Crystal  Symmetry  Theory  Mean bond length between the In site and its 12 nearest neighbours [angstrom]
NiAgIn2  P21/m  PBEsol  2.990